Calculated properties

1T-PdTe2 by r2SCAN+rVV10 → mean absorption of a small sphere in water from 700 to 1350 nm 2.9 μm² per μm³, mean absorption of a small sphere in water from 400 to 700 nm 13.8 μm² per μm³
YRhSi (Pnma) by DFT-r2SCAN → mean absorption of a small sphere in water from 700 to 1350 nm 6.7 μm² per μm³, mean absorption of a small sphere in water from 400 to 700 nm 15.1 μm² per μm³
Mg3HfPd4 (Im-3m, No. 229), wavelength: 633, thickness: 10 by DFT-PBEsol → mean absorption of a small sphere in water from 700 to 1350 nm 5.9 μm² per μm³, mean ε2 of the transitions between bands from 800 to 2500 nm 25.7